Simulation summary

At the DFT (r2SCAN) level, olivine AsCaLiO4 shows a unit cell volume of 361.5 Å³ and a number of atoms in the cell of 28.
At the r²SCAN+U level, NiTiWO6 (P42nm) shows a unit cell volume of 192.2 Å³, a number of atoms in the cell of 18 and a volume per atom of 10.68 Å³.
According to DFT (r2SCAN), Pt5Y2Zn5 (Pmmm, #47) has a unit-cell volume of 205.8 Å³ and a number of formula units Z of 1.
At the DFT (PBE) level, AuIn2 (P-3m1, #164) shows a conventional cell volume of 72.69 Å³ and a number of formula units Z of 1.